Simulation summary

- chalcopyrite AgAlTe2, (110) plane strained biaxially by +1.6%: DFT (r2SCAN) (remark: without LO-TO splitting) ω_max(Γ) 309 1/cm